Calculations on Cu3CoCr8Se16 (space group P-4m2) with r2SCAN meta-GGA yield a volume of the conventional unit cell of 560.8 Å³ and a number of formula units Z of 1. Calculations on GeSi3 (space group Pmm2) with DFT (PBEsol) yield a cell volume V of 165.0 Å³ and a number of formula units Z of 2. With DFT (PBE), we obtain for YPdTlO4 (space group I4mm) a volume of the unit cell of 188.6 Å³ and a number of formula units Z of 2. With r²SCAN+rVV10, we obtain for Cu2CoSiS4 (space group I-42m) a volume of the conventional unit cell (Z = 2) of 278.1 Å³ and a volume per atom of 17.38 Å³.